- CsNa2RhCl6 (space group R-3), at 6 GPa: SevenNet-0 (machine-learned potential) lowest Γ-point phonon frequency excluding acoustic modes (imaginary reported as negative) 52.21 1/cm
- rhombohedral ordered Ga0.4Al0.6As (space group #160), 4 GPa: DFT (PBEsol) lowest Γ-point phonon frequency excluding acoustic modes (imaginary reported as negative) 45.02 1/cm, orientationally averaged electronic relative permittivity εr,∞ 10.58, directionally averaged long-wavelength refractive index 3.252
- cubic CuHfInPt (space group #216): DFT-LDA lowest Γ-point phonon frequency excluding acoustic modes (imaginary reported as negative) 98.10 1/cm
- Mg4P6N12S (space group I-43m): r2SCAN meta-GGA lowest Γ-point phonon frequency excluding acoustic modes (imaginary reported as negative) 173.1 1/cm
- monoclinic Bi2F8Zn (space group #12): r2SCAN meta-GGA lowest Γ-point phonon frequency excluding acoustic modes (imaginary reported as negative) 80.94 1/cm
- monoclinic copper germanium sulphide, under biaxial strain of +0.75% in the (001) plane: PET-OMat-S (machine-learned potential) lowest Γ-point phonon frequency excluding acoustic modes (imaginary reported as negative) 59.71 1/cm
- rhombohedral Al3CoTi2 (space group #166), 8 GPa: HSE06 hybrid DFT lowest Γ-point phonon frequency excluding acoustic modes (imaginary reported as negative) 125.0 1/cm
- trigonal CdS5SeZn5 (space group #156): r2SCAN meta-GGA lowest Γ-point phonon frequency excluding acoustic modes (imaginary reported as negative) 33.67 1/cm, Tr(κL)/3 at room temperature 10.05 W m⁻¹ K⁻¹, lattice contribution to the thermal conductivity normal to the c axis at room temperature 11.56 W m⁻¹ K⁻¹, mean κ_lat of the monoisotopic crystal at room temperature 10.49 W m⁻¹ K⁻¹